Computed values

Cs2MoO2S2 [C2/c] was studied in r2SCAN+rVV10 shifted to the HSE06 gap, where its static refractive index n(0) equals 2.03, its electronic contribution to the dielectric constant equals 4.13, its index of refraction n for 589 nm light equals 2.14, its static electronic birefringence equals 0.247, its birefringence Δn at 589 nm equals 0.370 and its V-number equals 11.

A vacancy on the O sublattice in Sr2Zr7O16 (strontium zirconium oxide) [R-3] (site 6c at 0 0 0.43) was studied in hybrid DFT (HSE06), where its transition level (0/2+) above E_v equals 4.22 eV and its transition level (0/2+) below E_c equals 1.45 eV.

Within r2SCAN + SOC, SrCaZnAsP [Cmc21] (remark: The undoped crystal's own electrons and holes change the coefficient by 10 μV/K or more up to 10¹⁸ per cm³ at 900 K, and the second set's often at heavier doping and lower temperature too. Those values hang on the gap, and on giving electrons and holes the same relaxation time. r2SCAN usually makes a gap too narrow. HSE06 gives these bands a gap of 1.39 eV) is found to have a thermopower S (undoped, T = 600 K) of -209 μV K⁻¹ and a thermopower S (undoped, T = 900 K) of -159 μV K⁻¹.

Within DFT (r2SCAN), LiBiPd2O4 (lithium bismuth palladium oxide) [P4/nmm] is found to have a C11 of 127 GPa, a C12 of 88.4 GPa, a C13 of 66.3 GPa, a C33 of 89.7 GPa, a C44 of 38.0 GPa and a C66 of 50.0 GPa.

Within hybrid DFT (HSE06), the (0 1 0) facet of Y3AsO6 [Cmc2_1] (As-terminated, with 2 O, O and 2 Y beneath, from the bulk band edges) is found to have a valence band maximum below the vacuum level of 4.85 eV.

intermetallic Co5Pd3 [P4/mmm] was studied in DFT (r2SCAN), where its magnetic moment per atom equals 1.34 μ_B/atom.

BaPbTi2O6 (barium lead titanium oxide) [Pmm2] (on the lattice of BaPbSn2O6) was studied in DFT (r2SCAN), where its directionally averaged hole effective mass (harmonic mean) equals 1.161 m0.

Within DFT (r2SCAN), Hf6Sn2C (hafnium tin carbide) [Fm-3m] is found to have an elastic shear modulus of 56.7 GPa, a modulus of elasticity of 149 GPa, a Poisson ratio (ν) of 0.32, a theoretical density of 12.4 g/cm³, a bulk modulus under hydrostatic loading of 136 GPa and an elastic anisotropy (universal index) of 1.4.